DFT results

formula & symmetry & functional & 4d-projected electron count per Ru site in the occupied bands & centroid of the occupied Ru 4d PDOS (E_F = 0) [eV] & 2p-projected electron count per O site in the occupied bands & centroid of the occupied O 2p PDOS (E_F = 0) [eV] \\
\hline
monoclinic LiSr2RuO6 (lithium strontium ruthenium oxide) & P21/c & r2SCAN meta-GGA & 5.3 & -5.75 & 5.0 & -2.63 \\